BiIn2La8 [C2/m] by r2SCAN meta-GGA → ħω_p 2.08 eV, r.m.s. Fermi speed 2.24 ×10⁵ m/s, ρ0λ product 27.7 ×10⁻¹⁶ Ω m², lowest free-carrier plasma energy 1.89 eV, maximum plasma frequency 2.28 eV, best-axis ρλ 22.9 ×10⁻¹⁶ Ω m²
AlZnAsO [Pca21] by optPBE-vdW → volume 17 A^3/atom
CaAsP [C2] by r2SCAN meta-GGA → elastic constant C44 35.8 GPa, elastic constant C55 33.9 GPa, elastic constant C66 35.1 GPa, elastic constant C15 0.1 GPa, elastic constant C25 -7.6 GPa, elastic constant C35 -11.8 GPa
SrHfTe3 [C2/m], at 300 K by r2SCAN+rVV10 → median speed of the phonons responsible for heat conduction along the hardest heat-flow direction 0.93 km/s, median lifetime of heat-carrying phonons along the direction of lowest thermal conductivity 20 ps
LiAgHgCl4 [Imma] by r2SCAN shifted to the HSE06 gap → long-wavelength refractive index 1.93, electronic dielectric constant 3.74, 589 nm refractive index 2.02, optical birefringence (λ → ∞) 0.028, birefringence at a wavelength of 589 nm 0.055, direct optical absorption onset E_onset at 1 μm⁻¹ 2.84 eV
ZnAuLaCa [F-43m] by r2SCAN meta-GGA → formation energy -0.6 eV per atom
BiAg3F6 [P21/c] by r2SCAN meta-GGA → hull distance 55 meV/atom, energy of cohesion 3.31 eV per atom, density 6.74 g cm⁻³, heat of formation with spin-orbit effects included -1.629 eV per atom
Sr2AuSb [Fm-3m], holes by r2SCAN+SOC (remark: The undoped crystal's own electrons and holes change the coefficient by 10 μV/K or more up to 10¹⁸ per cm³ at 600 K and up to 10¹⁹ at 900 K, and the second set's often at heavier doping and lower temperature too. Those values hang on the gap, and on giving electrons and holes the same relaxation time. r2SCAN usually makes a gap too narrow. HSE06 gives these bands a gap of 0.70 eV) → largest ratio of power factor to scattering time at 300 K with a thermopower of at least 100 μV/K in magnitude 16 ×10¹⁰ W/(m K² s), largest ratio of power factor to scattering time at 600 K with a thermopower of at least 100 μV/K in magnitude 72 ×10¹⁰ W/(m K² s)
GaN(10−10) (wurtzite type)/Ag(111) interface by r2SCAN+rVV10 (remark: this method failed its lab check) → interfacial cleavage energy 1.46 J/m², min(W_sep, 2γ_metal) 1.46 J/m², θc 80 °
InPtPdHf [F-43m] by r2SCAN meta-GGA → electronic density of states N(EF) with SO coupling 0.49 per eV per atom
InMn7Ag7EuF48 [P1] by r2SCAN+U → density 4.56 g cm⁻³
CdAg2SiSe3S [Cm] by r2SCAN meta-GGA → formation energy -0.5 eV per atom
SnPdTi6 [Pm-3] by DFT-LDA → electronic DOS in a window of about ±0.2 eV centered on the Fermi energy 1.185 states/eV per atom
ZnTiSc2C [P4/mmm] by r2SCAN meta-GGA → formation energy -0.5 eV per atom
ZnCd7Te8 [F-43m] by r2SCAN+rVV10 → average linear thermal expansion coefficient at 300 K 5.3 ppm/°C, mean αL (300–1000 K) 5.6 ppm/°C, mean linear CTE at 300 K (full QHA) 5.6 ppm/°C, Grüneisen parameter γ at 300 K 0.58, thermal pressure coefficient γV at 300 K 0.69 MPa/K, ΔVZP/V_static 0.27 % of volume
PaLi5S5 [C2/m] by r2SCAN+SOC → spin splitting of the valence band 0.00 meV, valence-band spin-splitting strength αv 0.00 eV Å, spin splitting of the conduction band 0.00 meV, CB spin-splitting coefficient α 0.00 eV Å
Mo5Si3/InAs(100) by r2SCAN meta-GGA → interfacial energy per unit area (γ_int) 1.44 J/m²
YbPbF5 [C2/c] by r2SCAN meta-GGA → formation energy -3.5 eV per atom
InAl5P6 [C222] by DFT (PBEsol) → bulk elastic modulus 83 GPa
spinel zinc gallium oxide by r2SCAN meta-GGA → vibrational frequency with the highest IR intensity 394 cm⁻¹, band strength A of the most intense IR absorption 3082 km/mol, total integrated IR intensity 4299 km/mol, max. polar LO freq. 669 cm⁻¹
ZnAu6Mn [C2/m] by r2SCAN meta-GGA → volume 17 A^3/atom
FeCu3O6 [Cmmm] by r2SCAN+U → conduction-band effective mass 1.30 mₑ
hexagonal boron nitride by HSE06+BSE → electron–hole binding energy of the lowest direct excitonic state 0.803 eV, energy of the lowest optically active exciton 5.226 eV, 589 nm refractive index with excitonic contributions included 2.176; vs measured: exciton binding energy 130 meV (hexagonal), refractive index 1.8 (hexagonal (graphite-like), 300 K, infrared)
LaScAs2O8 [P-3m1] by r2SCAN meta-GGA → principal EFG component Vzz at the La site -24.1 ×10²¹ V/m², (Vxx − Vyy)/Vzz at the La site 0.00, absolute value of the nuclear quadrupole coupling constant of lanthanum 120 MHz, highest-frequency La NQR line 25.7 MHz, principal EFG component Vzz at the Sc site -2.87 ×10²¹ V/m², (Vxx − Vyy)/Vzz at the Sc site 0.00